First-principles data

Q: What does r²SCAN, with a core hole give for rhombohedral O3Sn2 (R-3, No. 148)?
A: The mean O 1s binding energy with a core hole is 529.54 eV and the range of the O 1s binding energies over the sites is 0.00 eV.

Q: What does r²SCAN+rVV10 give for triclinic C10H12N2O7 (P1, No. 1)?
A: The bulk over shear modulus is 2.19, the longitudinal sound speed is 4.49 km/s, the transverse sound speed is 2.39 km/s, the mean sound speed is 2.67 km/s, the Debye temperature is 386 K and the minimum lattice thermal conductivity is 1.2 W/(m K).

Q: What does r2SCAN give for tetragonal Ba2PdZn7 (P-4m2, No. 115)?
A: The density is 6.43 g/cm³.

Q: What does r2SCAN give for Tl2CrTi2S6 (P-1)?
A: The hole mass (at 14° from the normal to the ac plane) is 0.65 m_e, the hole mass (along a) is 11 m_e and the hole mass (normal to the ab plane) is 33 m_e.

Task: estimate the r2SCAN result for tetragonal As2Co2Y (I4/mmm, No. 139).
Answer: interband ε2 (0.5 eV) 21, interband ε2 (0.75 eV) 27, interband ε2 (1 eV) 25, interband ε2 (1.25 eV) 21, interband ε2 (1.5 eV) 21 and interband ε2 (2 eV) 14

Task: estimate the r2SCAN result for Tm2Cu2Hg (P4/mbm) (remark: 4f moments left out).
Answer: net magnetic moment 0.03 μB/atom

Task: estimate the HSE06 result for S_P in wurtzite BP (P6_3mc, No. 186) (remark: further charges may be stable).
Answer: transition level above valence band (+1/0) 1.65 eV and transition level below conduction band (+1/0) 0.06 eV

Task: estimate the r²SCAN+rVV10 result for Dy2CdTe4 (Fd-3m).
Answer: rms displacement along one axis at 0 K (Dy) 0.039 Å, rms displacement along one axis at 0 K (Cd) 0.046 Å and rms displacement along one axis at 0 K (Te) 0.041 Å

Q: What does HSE06 with spin–orbit coupling give for free holes in cubic AgNbO3 (Pm-3m, No. 221)?
A: The Seebeck coefficient at 900 K (doping 1e+18 per cm³) is 860 μV/K, the Seebeck coefficient at 900 K (doping 1e+19 per cm³) is 662 μV/K, the Seebeck coefficient at 900 K (doping 1e+20 per cm³) is 465 μV/K and the Seebeck coefficient at 900 K (doping 1e+21 per cm³) is 276 μV/K.

Q: What does r2SCAN give for Sc6GeTe3Se2 (C2/m)?
A: The volume is 23.0 Å³/atom.

Task: estimate the r²SCAN+rVV10 result for tetragonal BrTe2Tl5 (I4/mcm, No. 140).
Answer: bulk modulus 26 GPa

Task: estimate the r2SCAN result for monoclinic EuPS3 (P2_1/c, No. 14).
Answer: elastic constant (C46) -2.0 GPa

Task: estimate the HSE06 result for orthorhombic PdSi2Ti2 (Immm, No. 71).
Answer: bulk modulus 170 GPa

Q: What does r2SCAN give for tetragonal Bi2NTi4 (I4/mmm, No. 139)?
A: The electrons per atom (filled shells, N 2p) is 4.1 and the band centre from the Fermi level (filled shells, N 2p) is -5.63 eV.

Q: What does r2SCAN give for W2Zn9Ga3 (P-3m1)?
A: The unscreened plasma energy of free electrons is 4.37 eV, the least unscreened plasma energy over polarisations is 4.25 eV, the lowest plasmon is 14.52 eV, the sunlight absorbed by an opaque piece is 53 %, the daylight through a 10 nm film is 32 % and the width of hyperbolic range is 0.00 eV.

Task: estimate the r2SCAN result for tetragonal Ag8Al4Sc (I4/mmm, No. 139).
Answer: reflectance (450 nm) 52 %, reflectance (550 nm) 54 %, reflectance (633 nm) 58 % and reflectance (650 nm) 60 %

Q: What does r2SCAN give for hexagonal FeGeHf (P-62m, No. 189)?
A: The rms displacement along one axis at 0 K (Hf) is 0.030 Å, the rms displacement along one axis at 0 K (Fe) is 0.042 Å and the rms displacement along one axis at 0 K (Ge) is 0.036 Å.

Task: estimate the r²SCAN+rVV10 result for monoclinic Nb2Te3 (C2/m, No. 12) (temp. 300 K).
Answer: median speed (heat carriers along the worst direction) 0.92 km/s and median lifetime (heat carriers along the worst direction) 9.6 ps

Q: What does r2SCAN give for Ti4Cr4Si7 (I4/mmm)?
A: The states at the Fermi level is 0.56 per eV per atom.

Task: estimate the PBE0 result for chalcopyrite CuGaSe2 (I-42d).
Answer: theoretical band gap 2.00 eV
When it is measured, the band gap is 1.63 eV (chalcopyrite, 298 K).

Task: estimate the r2SCAN result for a tetragonal BiO2Zr2(102) slab (I4/mmm, No. 139).
Answer: surface energy 1.05 J/m2

Q: What does r2SCAN give for orthorhombic Ni4Si3 (Pnma, No. 62) (spin-unpolarized)?
A: The theoretical band gap is 0.00 eV.

Task: estimate the r2SCAN result for tetragonal Ga2S4Sr (I422, No. 97) (temp. 300 K).
Answer: median speed (heat carriers along the best direction) 3.2 km/s and median lifetime (heat carriers along the best direction) 7.0 ps

Q: What does PBEsol give for monoclinic Au4ScSr2YZn4 (C2/m, No. 12)?
A: The volume is 21.6 Å³/atom.

Task: estimate the r²SCAN+rVV10 result for monoclinic Cl10H30N10PtRu2 (C2/m, No. 12).
Answer: sizes of spin moments (with spin-orbit coupling, Ru) 0.66 μB and net spin moment (with spin-orbit coupling) 1.98 μB per formula unit

Task: estimate the r²SCAN+U result for trigonal Ba3Fe2O8Zr (P-3m1, No. 164).
Answer: field gradient Vzz (Fe) -9.61 ×10²¹ V/m², field gradient's asymmetry (Fe) 0.00, field gradient Vzz (Zr) -3.80 ×10²¹ V/m², field gradient's asymmetry (Zr) 0.00, quadrupole coupling size (Zr) 16.2 MHz and highest NQR line (Zr) 4.85 MHz

Task: estimate the r2SCAN result for orthorhombic Hf3NPd2 (Cmmm, No. 65).
Answer: permittivity at 633 nm (ε1) 0.42 and permittivity at 633 nm (ε2) 24

Q: What does HSE06 give for trigonal AtCrO6Sr (P312, No. 149)?
A: The theoretical band gap is 1.29 eV.

Task: estimate the r²SCAN+rVV10 result for Np-237 Moessbauer spectrometry of monoclinic Cd2Na3NpSe6 (C2/m, No. 12).
Answer: isomer shift against NpAl2 (Np) -13 mm/s

Q: What does r2SCAN give for SrAl2O4 (P21)?
A: The strongest infrared line is 810 cm-1, the strongest infrared line's intensity is 331 km/mol, the total infrared intensity is 4184 km/mol and the highest polar longitudinal frequency is 938 cm-1.

Task: estimate the r2SCAN result for rhombohedral O6PbRe2 (R-3m, No. 166).
Answer: volume 13.0 Å³/atom

Task: estimate the r²SCAN with spin–orbit coupling result for electrons in BaSrBi2O6 (P21) (remark: The undoped crystal's own electrons and holes change the coefficient by 10 μV/K or more up to 10¹⁸ per cm³ at 600 K and up to 10¹⁹ at 900 K, and the second set's often at heavier doping and lower temperature too. Those values hang on the gap, and on giving electrons and holes the same relaxation time. r2SCAN usually makes a gap too narrow. HSE06 gives these bands a gap of 1.00 eV).
Answer: highest power factor over relaxation time (300 K) 6.1 ×10¹⁰ W/(m K² s), highest power factor over relaxation time (600 K) 21 ×10¹⁰ W/(m K² s) and highest power factor over relaxation time (900 K) 40 ×10¹⁰ W/(m K² s)